First-principles data

Ge, N_i diffusion, diamond-cubic, q = -1; HSE (remark: At the lowest form or the saddle a carrier is only weakly bound, and spreads over much of the supercell); Em (3D): 0.76 eV
V3Ge/AlN(10-10) Schottky junction; r²SCAN; interfacial energy γ: 1.84 J/m^2